1. K2LaCeTe4 (potassium lanthanum cerium telluride) [P2/m]: r2SCAN+rVV10 ΔHf -1.71 eV/atom
2. Sr3ScNb2O9 [P-3m1]: DFT-r2SCAN Drude plasma energy ħΩ_p 2.86 eV, rms Fermi velocity ⟨v_F²⟩^(1/2) 4.33 ×10⁵ m/s, ρ0λ product 26.1 ×10⁻¹⁶ Ω m², min. plasma freq. 2.75 eV, maximum Drude plasma frequency 2.92 eV, ρ × λ (best axis) 25.6 ×10⁻¹⁶ Ω m²
3. Y8AsP3Te3 [R-3m]: r2SCAN+rVV10 spectral position of the reflectivity minimum 560 nm, reflectance at the dip 23 %
4. InPbSe2Br [P21/m]: DFT-HSE06 computed minimum direct band gap 2.20 eV, computed band-gap energy (incl. SOC) 1.71 eV, computed smallest direct gap including spin–orbit coupling (SOC) 2.06 eV
5. Ho4RhCd intermetallic [F-43m]: DFT-r2SCAN intensity reflection coefficient at 450 nm 59 %, intensity reflection coefficient at 550 nm 53 %, intensity reflection coefficient at 633 nm 51 %, intensity reflection coefficient at 650 nm 50 %
6. BaBiF6 [R-3m]: DFT-r2SCAN magnetic moment 0.00 Bohr magnetons per atom
7. SnTi3Cu4Na8O16 [P-1]: HSE06, on the structure from r2SCAN+U, of the electrons alone, at long wavelengths refractive index n 1.978, linear birefringence 0.413
8. θ-Al2O3, N-vacancy pair (N_O–V_Al): DFT-HSE06 (remark: N_O–v_Al(-4) may not be converged; N_O–v_Al can rearrange into a lower defect) spin magnetic moment in the -4 charge state 0 Bohr magnetons
9. Cs2Li4UO6 [P-3m1]: DFT-PBEsol V/N 14.5 Å^3/atom
10. PN2H [P212121]: DFT-r2SCAN band center of the strongest IR absorption 1173 cm-1, highest infrared intensity among the vibrational modes 1033 km/mol, total infrared absorption intensity 4413 km/mol, maximum polar-mode LO frequency ωLO 3444 cm-1
11. germanium-selenium-sulfur glass (39 at.% Ge, 33 at.% Se and 28 at.% S): DFT-r2SCAN (remark: a learned potential made the glass) εs 11.007
12. AlInCu2Se2S2 [P1]: DFT-r2SCAN shortest Al–S bond length 2.28 Å, shortest Cu–S bond length 2.28 Å, shortest Al–Se bond length 2.40 Å, shortest In–S bond length 2.50 Å
13. BiTeSe [C2/m], at 300 K: r2SCAN+rVV10 phonon thermal conductivity (κph) 1.6 W/m·K, κ_lat without phonon-isotope scattering 1.6 W/m·K, phonon thermal conductivity κph in grains of size 100 nm 1.1 W/m·K, phonon thermal diffusivity 1.2 mm²/s, volumetric heat capacity at constant volume 1.30 MJ/(m³ K), heat-capacity-weighted mean anharmonic linewidth relative to frequency (%) 2.5
14. RbSnAs [P3m1]: DFT-HSE06 electron band mass 0.10 m_e
15. Gd3GaN (gadolinium gallium nitride) [Pm-3m]: DFT-r2SCAN mean atoms-in-molecules (AIM) basin volume for Gd 19.8 Å3, mean atoms-in-molecules (AIM) basin volume for Ga 37.4 Å3, mean atoms-in-molecules (AIM) basin volume for N 14.0 Å3
16. MgTi4GaC2 (magnesium titanium gallium carbide) [P-6m2]: DFT-r2SCAN ε2 at 3 eV excluding the intraband (Drude) term 12, ε2 at 5 eV excluding the intraband (Drude) term 9.4